Hf-Cu-Al compound Hf₃Cu₂Al₃ (Cmcm, no. 63); r²SCAN; imaginary part of the interband dielectric function at 3 eV: 10; imaginary part of the interband dielectric function at 5 eV: 9.9
AgIF₆ (Fm3̄m, no. 225); r²SCAN; volume: 21.3 A^3/atom
Fr₅TlBr₆ (francium thallium bromide) (C2/m, no. 12); r2SCAN+rVV10; average Bader volume per Fr atom: 45.8 Å3; average Bader volume per Tl atom: 35.9 Å3; average Bader volume per Br atom: 46.8 Å3
Zr-Fe-Cu compound Zr₂FeCu (P4/mmm, no. 123); r²SCAN; zirconium 4d density of states at the Fermi energy per eV per zirconium atom: 0.88; iron 3d density of states at the Fermi energy per eV per iron atom: 0.68; copper 3d density of states at the Fermi energy per eV per copper atom: 0.19
SrTaNO₂ (Ima2, no. 46), -3% equibiaxial strain in (001); HSE06; length of lattice vector a: 5.539 Å; cell length b: 5.564 Å; length of lattice vector c: 8.197 Å; calculated density: 8.271 g cm⁻³; mean nearest-neighbor separation: 2.070 Å; shortest Sr–neighbor distance in the first coordination shell: 2.519 Å
Fe-Ir compound Fe₅Ir (Cmmm, no. 65); r²SCAN; shear modulus G: 82 GPa
NbVO₄ (niobium vanadium oxide) (C2/m, no. 12), (001) facet, terminated by 2 O over V; r2SCAN+U; outward displacement of the outermost O atoms relative to the slab centre: 0.00 Å
Rh2MoIn (P4/mmm); r²SCAN; In 5p electron count per atom (filled states): 2.2; occupied In 5p band center relative to the Fermi level: -4.25 eV
RbMgMnCl₅ (rubidium magnesium manganese chloride) (C2/c, no. 15); HSE06; maximum absolute site-projected moment within Mn spheres: 4.35 μ_B
BiZnO₂F (P4mm, no. 99), hole-type charge carriers; r2SCAN+SOC; thermopower at 900 K for a doping level of 1e+18 cm⁻³: 706 μV/K; thermopower at 900 K for a doping level of 1e+19 cm⁻³: 512 μV/K; thermopower at 900 K for a doping level of 1e+20 cm⁻³: 314 μV/K; thermopower at 900 K for a doping level of 1e+21 cm⁻³: 123 μV/K
Sr-Mg-Au compound SrMg₅Au₃ (Cmcm, no. 63); r²SCAN; ρλ along the worst axis: 27.3 ×10⁻¹⁶ Ω m²
HfSn(PO₄)₂ (C2/m, no. 12), mobile electrons; r2SCAN+SOC; thermopower at 600 K for a doping level of 1e+18 cm⁻³: -781 μV/K; thermopower at 600 K for a doping level of 1e+19 cm⁻³: -582 μV/K; thermopower at 600 K for a doping level of 1e+20 cm⁻³: -384 μV/K; thermopower at 600 K for a doping level of 1e+21 cm⁻³: -182 μV/K
aluminum vanadate (Cmcm, no. 63), at T = 300 K; r²SCAN; frequency at which the normalised accumulated lattice thermal conductivity for 100 nm crystallites reaches 50%: 150 cm-1; frequency at which the normalised accumulated lattice thermal conductivity for 100 nm crystallites reaches 90%: 344 cm-1
Co-W-Mo compound CoWMo₆ (C2/m, no. 12); r2SCAN+rVV10 (remark: not the ground state); net magnetic moment μ: 0.28 μ_B/atom
CdMg₄ZnTe₆ (cadmium magnesium zinc telluride) (Cm, no. 8); PBEsol; electron band mass: 0.15 mₑ
HfTi₂N₂ (hafnium titanium nitride) (Immm, no. 71); PBEsol+DMFT; largest local d moment surviving at long times in the paramagnet: 0.087 μ_B; maximum short-time (τ = 0) d-shell moment: 1.505 μ_B; quasi-particle mass in units of the bare band mass: 1.143
LaGe on InAlAs2(110); r²SCAN; specific interfacial energy: -0.31 J/m²
CsK2Co3Se6 (C2/m); HSE06; formation energy from the elements: -0.67 eV atom⁻¹
BN (F-43m), C on B's site next to C on B's site; HSE06 (remark: some electrons of C_B–C_B(-4) may be the host's own; C_B–C_B(-4) may not be converged; shallow levels aren't counted); lowest stable q: -4 e
Au-Zn compound Au₁₃Zn₃ (P4mm, no. 99); r²SCAN; calculated band gap E_g: 0.00 eV
Y₄In₂Se₇ (yttrium indium selenide) (C2/m, no. 12), (021) facet; r2SCAN+rVV10; E_surf: 0.74 J/m²
Sc₃PtIn₃Ge₂ (scandium platinum indium germanide) (P6̄2m, no. 189); r²SCAN; imaginary part of the interband dielectric function at 3 eV: 20; imaginary part of the interband dielectric function at 5 eV: 9.2
BaSrZrSnO₆ (F4̄3m, no. 216), mobile electrons; HSE06+SOC; thermopower at 300 K for a doping level of 1e+21 cm⁻³: -63 μV/K
ternary skutterudite Ge₃Ir₂S₃ (R3̄, no. 148), Br_S defect, at (0.03, 0.19, 0.83), Wyckoff 18f, defect E_form minimized over allowed chemical potentials; r2SCAN with HSE06 band edges; E_form (E_F at midgap): 1.96 eV